Calculated properties

According to constrained RPA (on r2SCAN's bands without spin), CaMoO3 (calcium molybdenum oxide) (Pnma) (bands: r2scan) has an on-site Coulomb repulsion U in the frontier d bands from constrained RPA of 3.0 eV, a Hund's exchange J_H of the frontier d bands from constrained RPA of 0.30 eV, a cRPA U/W ratio of the frontier d bands of 0.99 and a ratio of the intersite electron-transfer energy cost to the hopping-induced orbital broadening of 0.96.